First-principles data

Q: What does r²SCAN+U+rVV10 shifted to the HSE06 gap give for Ba$_{2}$FeO$_{3}$Br (space group P4/nmm)?
A: The refractive index at long wavelengths is 2.03, the electronic permittivity is 4.11, the refractive index at 589 nm is 2.09, the birefringence at long wavelengths is 0.013, the birefringence at 589 nm is 0.022 and the Abbe number is 23.

Q: What does DSH give for LiYS$_{2}$ (lithium yttrium sulfide) (space group R$\bar{3}$m)?
A: The calculated smallest direct gap is 4.392 eV.

Q: What does DFT (r2SCAN) give for Rh$_{2}$SbTe$_{3}$ (space group Pm) (remark: metallic, and in good metals electrons carry most of the heat)?
A: The bulk over shear modulus is 2.12, the longitudinal sound speed is 4.54 km/s, the transverse sound speed is 2.44 km/s, the mean sound speed is 2.73 km/s, the Debye temperature is 283 K and the minimum lattice thermal conductivity is 0.64 W/(m K).

Task: estimate the DFT (r2SCAN) result for Ti$_{6}$AlP$_{2}$ (titanium aluminum phosphide) (space group P$\bar{6}$2m).
Answer: volume 15 Å³/atom

Q: What does r²SCAN+U give for MnSn$_{2}$SbO$_{8}$ (space group Cmmm)?
A: The volume is 12 Å³/atom.

Task: estimate the r²SCAN+rVV10 with HSE06 band edges result for antimony replacing tellurium in ScVTe$_{2}$O$_{8}$ (space group P2$_{1}$/c) (4e (0.21, 0.66, 0.07), under optimal growth conditions for forming this defect).
Answer: formation energy with Fermi level in mid gap 0.89 eV

Task: estimate the PBEsol with spin–orbit coupling result for the Sc-Pt-Zn compound Sc$_{3}$PtZn$_{2}$ (space group P$\bar{3}$m1).
Answer: resistivity at 300 K 55 μΩ cm

Task: estimate the DFT (r2SCAN) result for a (211)-oriented surface of Cr (space group Im$\bar{3}$m) (Cr termination above Cr).
Answer: tensile surface stress averaged over directions -0.4 N/m

Q: What does a fit to the RPA's screening (on r²SCAN's bands) give for AlTaO4 (space group C2/m)?
A: The inverse range of the screening is 1.40 Å⁻¹.

Task: estimate the PET-MAD-S 1.6+D3(BJ) (machine-learned potential) result for ordered ZnSn$_{0.5}$Si$_{0.5}$As$_{2}$ (space group I$\bar{4}$).
Answer: volume 23 Å³/atom

Task: estimate the r²SCAN with spin–orbit coupling result for Sr$_{3}$Si$_{2}$P$_{4}$ (space group C2/c) (remark: The undoped crystal's own electrons and holes change the coefficient by 10 μV/K or more up to 10¹⁸ per cm³ at 900 K, and the second set's often at heavier doping and lower temperature too. Those values hang on the gap, and on giving electrons and holes the same relaxation time. r2SCAN usually makes a gap too narrow. HSE06 gives these bands a gap of 1.56 eV).
Answer: undoped conductivity over relaxation time (600 K) 8.3e-05 ×10¹⁸ per Ω m s and undoped conductivity over relaxation time (900 K) 0.0071 ×10¹⁸ per Ω m s

Task: estimate the hybrid DFT (HSE06) result for Chevrel-phase YbMo$_{6}$S$_{8}$.
Answer: sizes of the largest moments within atomic spheres (Mo) 0.17 μB

Task: estimate the DFT (r2SCAN) result for MnPt (space group P4/mmm).
Answer: rms displacement along one axis at 0 K (Mn) 0.040 Å and rms displacement along one axis at 0 K (Pt) 0.029 Å

Q: What does DFT (r2SCAN) give for HfO$_{2}$ (hafnium oxide) (space group Pmn2$_{1}$) (T/K = 600)?
A: The lattice thermal conductivity (a) is 7.0 W/(m K), the lattice thermal conductivity (b) is 5.0 W/(m K) and the lattice thermal conductivity (c) is 6.9 W/(m K).

Task: estimate the DFT (r2SCAN) result for the (111) surface of HgWO4 (space group C2/c).
Answer: surface energy 0.4 J/m2

Task: estimate the hybrid DFT (HSE06) result for BaSrZnTeO$_{6}$ (space group F$\bar{4}$3m).
Answer: lowest optical phonon at the zone centre (negative if imaginary) -72.44 cm⁻¹